## Mn2CuAl (Fm-3m)
r2SCAN meta-GGA results
volume of the unit cell: 217.1 Å³
number of atoms in the cell: 16

## dititanium nitride (Ti<sub>2</sub>N) (R-3m, #166)
DFT-LDA results
volume of the unit cell (hexagonal axes): 106.9 Å³
number of formula units Z: 3
volume per atom: 11.88 Å³

## fcc copper
revPBE results
volume of the unit cell: 48.90 Å³
number of atoms in the cell: 4
volume per atom: 12.22 Å³

## Ni<sub>3</sub>PtB<sub>2</sub> (Fmm2, #42)
PET-OMat-S (machine-learned potential) results
volume of the unit cell (24 atoms): 233.9 Å³

## Fe<sub>3</sub>Mg<sub>3</sub>O<sub>8</sub> (R-3m, #166)
r2SCAN meta-GGA results
volume of the unit cell (hexagonal axes, Z = 3): 431.8 Å³

## YLi<sub>3</sub>P<sub>2</sub> (P-3m1, #164)
DFT (PBEsol) results
volume of the unit cell: 93.59 Å³
number of formula units Z: 1

## MoS3 (Imma)
SCAN+rVV10 results
volume of the unit cell: 303.0 Å³
number of formula units Z: 4

## mawbyite (PbFe<sub>2</sub>As<sub>2</sub>O<sub>10</sub>H<sub>2</sub>)
r²SCAN+U results
volume of the unit cell: 395.1 Å³
number of atoms in the cell: 34
volume per atom: 11.62 Å³